First-principles data

formula  space group  method  remark  result
Cr$_{3}$C$_{2}$N  P$\bar{6}$2m, no. 189  SCAN  doubtful  volume of the conventional unit cell (6 atoms) 48.39 Å³
Sc$_{2}$Sb$_{2}$Se$_{3}$Te$_{3}$  Pm, no. 6  r2SCAN  doubtful: the cells may differ in a second way, such as a distortion that only some of them made, so their differences needn't come from the stated change  volume of the conventional unit cell 296.4 Å³; number of atoms in the cell 10
spinel CdAl2O4  Fd-3m  r2SCAN+rVV10  -  volume of the conventional unit cell (Z = 8) 584.1 Å³; volume per atom 10.43 Å³
InWO (indium tungsten oxide)  P$\bar{1}$, no. 2  r2SCAN  -  volume of the conventional unit cell (36 atoms) 645.1 Å³
Cu$_{3}$SbSe$_{4}$  I$\bar{4}$2m, no. 121  r2SCAN  -  volume of the conventional unit cell (16 atoms) 362.7 Å³; volume per atom 22.67 Å³
AgMnF4  #2  r2SCAN+rVV10  -  volume of the conventional unit cell 74.28 Å³; number of formula units Z 1
HoMnB3C  Pbam  PBE  -  volume of the conventional unit cell 219.1 Å³; number of formula units Z 4
pyrochlore La$_{2}$Ti$_{2}$O$_{7}$  Fd$\bar{3}$m, no. 227  LDA  -  volume of the conventional unit cell (88 atoms) 1095 Å³; volume per atom 12.44 Å³
RbYSe$_{4}$ (rubidium yttrium selenide)  P4/nbm, no. 125  r2SCAN+rVV10  -  volume of the conventional unit cell (12 atoms) 332.8 Å³
Cs-Li-Hg-Bi compound CsLiHg$_{4}$Bi$_{2}$  P3m1, no. 156  PBEsol  -  volume of the conventional unit cell (8 atoms) 247.9 Å³
Cr$_{2}$CoB$_{2}$ (chromium cobalt boride)  P4/mbm, no. 127  r2SCAN  -  volume of the conventional unit cell 89.50 Å³; number of atoms in the cell 10
V-Hg compound VHg  P2$_{1}$/m, no. 11  AM05  -  volume of the conventional unit cell (4 atoms) 68.66 Å³
Gd$_{2}$Rh$_{3}$Si$_{5}$ (gadolinium rhodium silicide)  Ibam, no. 72  r2SCAN  -  volume of the conventional unit cell (Z = 4) 658.8 Å³; volume per atom 16.47 Å³
As2TeSeS  #1  r2SCAN+D4  -  volume of the conventional unit cell 146.7 Å³; number of atoms in the cell 5; volume per atom 29.34 Å³
SiC$_{2}$N$_{4}$  Pn$\bar{3}$m, no. 224  r2SCAN  -  volume of the conventional unit cell (Z = 2) 293.1 Å³
InNbWN$_{4}$ (indium niobium tungsten nitride)  P$\bar{1}$, no. 2  r2SCAN  -  volume of the conventional unit cell (28 atoms) 373.2 Å³; volume per atom 13.33 Å³
In2Bi  P6/mmm  LDA  doubtful: it relaxed to a cell whose proportions differ from the given one's by over 8%  volume of the conventional unit cell (3 atoms) 81.66 Å³
CuAgGaBO$_{4}$  I$\bar{4}$, no. 82  MACE-MPA-0 (machine-learned potential)  -  volume of the conventional unit cell (16 atoms) 173.2 Å³; volume per atom 10.83 Å³
LiTl$_{2}$VCl$_{6}$ (lithium thallium vanadium chloride)  C2/m, no. 12  r2SCAN+U+rVV10  -  volume of the conventional unit cell (Z = 2) 479.4 Å³
Nb-W compound Nb$_{5}$W  Cmmm, no. 65  r2SCAN  -  volume of the conventional unit cell 211.2 Å³; number of atoms in the cell 12; volume per atom 17.60 Å³
LaBiO$_{2}$Se  P2$_{1}$/m, no. 11  r2SCAN  -  volume of the conventional unit cell (Z = 2) 212.2 Å³
Sr-Ca-Sn compound Sr$_{2}$CaSn$_{9}$  P4/mmm, no. 123  r2SCAN  -  volume of the conventional unit cell (Z = 1) 334.2 Å³
Ga$_{8}$As$_{7}$Sb  P$\bar{4}$m2, no. 115  PET-OMat-S+D3(BJ) (machine-learned potential)  -  volume of the conventional unit cell 378.4 Å³; number of formula units Z 1
K$_{2}$Au$_{2}$SnTe$_{4}$ (potassium gold tin telluride)  C222, no. 21  PBEsol  -  volume of the conventional unit cell 564.4 Å³; number of atoms in the cell 18